DFT results

Crystal, System, Method, Remark, Result
"glassy aluminum-hafnium-oxygen (25 at.% Al, 12.5 at.% Hf and 62.5 at.% O)", "N substitutional on O (N_O), mean over sites", hybrid DFT (HSE06), this method failed its lab check; a learned potential made the glass, effective correlation energy U for charge state 0 0.46 eV
glassy germanium-oxygen (33.3 at.% Ge and 66.7 at.% O), "Co substitutional on Ge (Co_Ge), mean over sites", hybrid DFT (HSE06), this method failed its lab check; a learned potential made the glass; only 2 of 6 sites gave a value, effective correlation energy U for charge state 0 2.08 eV
amorphous Si2N2O, "S on N's site, mean over sites", hybrid DFT (HSE06), this method failed its lab check in oxides; a learned potential made the glass; only 1 of 6 sites gave a value, effective correlation energy U for charge state +1 2.86 eV
glassy hafnium-oxygen (33.3 at.% Hf and 66.7 at.% O), "Al in an interstitial position (Al_i), mean over sites", hybrid DFT (HSE06), this method failed its lab check; a learned potential made the glass, effective correlation energy U for charge state +2 -0.50 eV
glassy gallium-oxygen (40 at.% Ga and 60 at.% O), "Sn substitutional on Ga (Sn_Ga), mean over sites", hybrid DFT (HSE06), this method failed its lab check; a learned potential made the glass, effective correlation energy U for charge state 0 -0.77 eV
glassy zirconium-oxygen (33.3 at.% Zr and 66.7 at.% O), "Mg in an interstitial position (Mg_i), mean over sites", hybrid DFT (HSE06), this method failed its lab check; a learned potential made the glass; only 1 of 6 sites gave a value, effective correlation energy U for charge state +1 0.48 eV